lanthanum copper magnesium sulfide LaCuMgS$_{3}$ [P2$_{1}$/m], (101) slab, outermost layer S, subsurface Mg
functional: DFT (r2SCAN)
perpendicular relaxation of the outermost sulfur atoms away from the slab's central plane: -0.04 Å

α-MnBi, (10$\bar{1}$0) slab, outermost layer Bi, subsurface 2 Mn
functional: DFT (r2SCAN)
perpendicular relaxation of the outermost bismuth atoms away from the slab's central plane: -0.01 Å